Calculated properties

Q: What does r²SCAN+rVV10 give for SnNpRb2Te4 (P2/m)?
A: The density of states effective mass for electrons is 6.7 mₑ, the conduction band effective density of states Nc at room temperature is 4.3e+20 cm^-3, the spacing of the two lowest conduction bands in the spin channel of the CBM is 0.03 eV, the mh is 1.1 mₑ, the density-of-states mass md* for holes is 1.6 mₑ and the VB effective density of states at room temperature is 5e+19 cm^-3.

Q: What does r²SCAN+rVV10 give for the W (110)–LaScO3 (100) interface (remark: this method failed a lab check: a work of adhesion's change between two substrates)?
A: The work of interfacial separation per unit area is 2.05 J/m2, the work of adhesion Wad (at most 2γ_metal) is 2.05 J/m2 and the contact angle is 118 deg.